Simulation summary

Crystal & Symmetry & Method & Result \\
\hline
cesium silver iodide (Cs5AgI4) & I4/mmm, no. 139 & PBEsol+D3(BJ) & unit cell volume 1028 Å³; number of formula units Z 2 \\
RuIrZnSn intermetallic & F-43m, no. 216 & r²SCAN & unit-cell volume (16 atoms) 240.0 Å³ \\
lithium copper niobium telluride (LiCu11Nb4Te16) & I-42m, no. 121 & HSEsol & unit cell volume (64 atoms) 1678 Å³ \\
potassium silver selenide (K5AgSe3) & P-62m, no. 189 & r2SCAN+rVV10 & cell volume (9 atoms) 317.5 Å³ \\
cesium rubidium hydride (Cs3RbH4) & Pm-3m, no. 221 & PBE+D4 & conventional cell volume (8 atoms) 243.7 Å³ \\
CdHgC2S6 & R-3, no. 148 & PET-OMat-S (machine-learned potential) & conventional cell volume (hexagonal axes) 641.1 Å³; number of formula units Z 3 \\
TlIn3H4S4 & P1, no. 1 & rVV10 & cell volume V 274.5 Å³; number of atoms in the cell 12 \\
SnSiO4 & R-3m & GGA-PBEsol & conventional cell volume (hexagonal axes) 807.1 Å³; number of formula units Z 6 \\